Calculated properties

MN12-L predicts that rhombohedral TlIF6 (R-3m) has a conduction-band effective mass of 1.09 m_e.
r2SCAN meta-GGA predicts that monoclinic Pd5Sb (C2/m) has an unscreened Drude ħω_p of 4.25 eV, a minimum principal-axis bare plasma energy ħω_p,min of 4.08 eV, a negative of the ratio of the real to the imaginary part of the permittivity at 633 nm of 0.48, a percentage of solar radiation absorbed by an opaque slab of 35 %, a visible light transmittance of a 10 nm film of 28 % and a spectral width of the indefinite-permittivity range of 0.00 eV.
EAM (force field) gives trigonal CoCu2Al3 (P3m1) (remark: doubtful: it relaxed to a cell whose proportions differ from the given one's by over 8%) an average volume per atom of 14.1 Å3/atom.
r2SCAN meta-GGA predicts that orthorhombic Au2Al (Pnma) has a rigidity modulus of 36.7 GPa, a Young's modulus E of 101 GPa, a Poisson's coefficient ν of 0.38, a calculated density of 14.1 g cm⁻³, a bulk modulus of 135 GPa and a universal elastic anisotropy index of 0.44.
DFT (PBEsol) gives a (100)-oriented tetragonal Zr2Sn surface (P4/nmm) (10.2 Å thick layer) an average DOS within approximately ±0.2 eV of the Fermi level of 1.272 states/eV per atom.
HSE06 hybrid DFT gives a (101)-oriented tetragonal TiNb4Mo5 surface (P4/mmm) (12.5 Å thick layer) a calculated band gap Eg of 0.00 eV.
r²SCAN shifted to the HSE06 gap gives rhombohedral Na3Cu3P2 (R-3m) a calculated absorption onset relative to the band gap of 0.33 eV and an ideal solar cell efficiency for a 0.5 μm thick absorber with direct absorption only of 22.7 %.
r2SCAN meta-GGA gives Fe6Co (R-3m) a calculated density of 8.10 g cm⁻³.